First-principles data

| Compound | Theory | Result |
|---|---|---|
| Pm-3m VRh3(110) on P21/c La2Si2O7(011) | r2SCAN+rVV10 | shortest distance across 1.90 Å; interface dipole 3.01 eV |
| orthorhombic SrY2O4(001) with a SiO2(100) [P4_12_12] overlayer | r2SCAN+rVV10 | shortest distance across 1.58 Å |
| C2/m CuAl(001) on R-3m NaInS2(10-14) | r2SCAN+rVV10 | shortest distance across 2.28 Å; interface dipole 0.824 eV |
| tetragonal NbP(001) with a cubic NiMnSb(100) overlayer | r2SCAN+rVV10 | shortest distance across 2.25 Å |
| monoclinic ZrO2(110) with a tetragonal RuO2(101) overlayer | r2SCAN+rVV10 | shortest distance across 2.04 Å; interface dipole 0.769 eV |
| tetragonal AlGaAs2(100) [zincblende (110)] with a trigonal IrGe4(10-11) overlayer | r2SCAN+rVV10 | shortest distance across 2.45 Å; interface dipole 0.21 eV |
| hexagonal Sc2O2S(0001) with a cubic Ag(111) overlayer | r2SCAN+rVV10 | shortest distance across 2.47 Å; interface dipole 0.718 eV |
| monoclinic CaAl4O7(110) with an orthorhombic NiSi(001) overlayer | r2SCAN+rVV10 | shortest distance across 1.68 Å; interface dipole 1.64 eV |
| trigonal BaZnO2(10-10) with a tetragonal TaP(101) overlayer | r2SCAN+rVV10 | shortest distance across 1.90 Å; interface dipole 2.85 eV |
| orthorhombic SrZnO2(101) with a tetragonal Nb4N5(100) overlayer | r2SCAN+rVV10 | shortest distance across 2.09 Å; interface dipole 1.19 eV |
| tetragonal PtS(101) with a cubic Ni3Si(100) overlayer | r2SCAN+rVV10 | shortest distance across 2.10 Å; interface dipole -0.05 eV |
| orthorhombic SrBi2Ta2O9(100) with a tetragonal Hf3Ge(100) overlayer | r2SCAN+rVV10 | shortest distance across 1.94 Å |
| tetragonal CdSnP2(100) with a cubic GaAs(100) overlayer, lattice match 3 | r2SCAN+rVV10 | shortest distance across 2.34 Å |
| tetragonal LaSF(001) with a tetragonal MgGeP2(001) overlayer | r2SCAN+rVV10 | shortest distance across 2.14 Å |
| cubic CdS(110) with a tetragonal Cr5B3(101) overlayer | r2SCAN+rVV10 | shortest distance across 1.92 Å; interface dipole -0.10 eV |
| monoclinic BiO2(100) with an orthorhombic Pd7Se4(100) overlayer | r2SCAN+rVV10 | shortest distance across 2.04 Å |
| SiO2(001) [P4_12_12] with a cubic Mo3Ge(100) overlayer | r2SCAN+rVV10 | shortest distance across 2.15 Å; interface dipole -2.23 eV |
| cubic CoO(100) with a cubic Fe3Al(100) overlayer | r2SCAN+rVV10 | shortest distance across 1.89 Å; interface dipole 0.228 eV |
| tetragonal NbP(001) with a cubic TiRu(100) overlayer | r2SCAN+rVV10 | shortest distance across 2.43 Å |
| P3221 SiO2(01-11) on Fm-3m CdO(100) | r2SCAN+rVV10 | shortest distance across 1.64 Å |
| tetragonal Sr3Ti2O7(001) with a monoclinic Hf2Te(001) overlayer | r2SCAN+rVV10 | shortest distance across 1.90 Å; interface dipole 2.26 eV |
| tetragonal Cu2CdGeTe4(110) with a tetragonal W2B(101) overlayer | r2SCAN+rVV10 | shortest distance across 2.08 Å; interface dipole -0.475 eV |
| hexagonal WS2(0001) with a trigonal SiO2(10-10) overlayer | r2SCAN+rVV10 | shortest distance across 2.45 Å |
| rhombohedral AgInO2(01-12) with a trigonal Sc2C(01-11) overlayer | r2SCAN+rVV10 | shortest distance across 2.02 Å; interface dipole -1.09 eV |